Computed values

## Mg3Pd4Sn (space group I4/mmm)
r²SCAN results
shear modulus of elasticity: 34.4 GPa
Young's modulus: 93.6 GPa
Poisson's ratio ν: 0.36
crystal density: 7.88 g cm⁻³
inverse volume compressibility: 113 GPa
universal elastic anisotropy index: 4.4

## Ca2BiNiO6 (calcium bismuth nickel oxide) (space group P21/m)
r2SCAN+U results
shear modulus of elasticity: 50.7 GPa
Young's modulus: 135 GPa
Poisson's ratio ν: 0.33
crystal density: 6.03 g cm⁻³
inverse volume compressibility: 130 GPa
universal elastic anisotropy index: 1.1

## (001) RbCON4H surface (space group P-1), outermost layer 2 N, subsurface RbN
r²SCAN results
surface energy γ: 0.09 J/m2

## Ag4Cl3Br (space group I-42m), +1.5% uniaxial strain along [001]
PBEsol results
remark: without LO-TO splitting
ω_max(Γ): 203 cm^-1

## HSbS2 (space group C2/m), ε_biax = +0.8% in the (010) plane
BEEF-vdW results
remark: without LO-TO splitting
ω_max(Γ): 2594 cm^-1

## PaPu2F12 (protactinium plutonium fluoride) (space group C2/m)
r2SCAN+U results
resistivity–mean free path product along the worst axis: 576 ×10⁻¹⁶ Ω m²
degree of transport spin polarisation: 100 %

## ZnMn2SnO6 (zinc manganese tin oxide) (space group R3)
LDA results
net magnetic moment μ: 0.79 μB/atom

## Ti-Nb-Sn compound TiNbSn4 (space group I4/mcm)
r²SCAN results
occupation n_5p per Sn atom: 2.6
band center ε_5p − E_F of occupied Sn states: -2.73 eV